Simulation summary

Within DFT (r2SCAN), AuMg4Zn3 (No. 166) is found to have a cell volume V (hexagonal axes, Z = 3) of 416.1 Å³.
C4MoNbZr2 (No. 160) was studied in DFT (PBE), where its unit cell volume (hexagonal axes) equals 284.6 Å³, its number of atoms in the cell equals 24 and its volume per atom equals 11.86 Å³.